Sr2CeO4 in Pbam, at 300 K
functional: DFT-r2SCAN
phonon frequency at which cumulative κ_lat reaches 50% of the total: 62 1/cm
phonon frequency at which cumulative κ_lat reaches 90% of the total: 157 1/cm

SrCu3Mn4O12 in Im-3, at 300 K
functional: r2SCAN+U
phonon frequency at which cumulative κ_lat reaches 50% of the total: 75 1/cm
phonon frequency at which cumulative κ_lat reaches 90% of the total: 239 1/cm

Sr₅Bi₃F in I4/mcm, 300 K
functional: r2SCAN+rVV10
phonon frequency at which cumulative κ_lat reaches 50% of the total: 29 1/cm
phonon frequency at which cumulative κ_lat reaches 90% of the total: 102 1/cm

InAlO3 in P63/mmc, at 300 K
functional: DFT-r2SCAN
phonon frequency at which cumulative κ_lat reaches 50% of the total: 86 1/cm
phonon frequency at which cumulative κ_lat reaches 90% of the total: 275 1/cm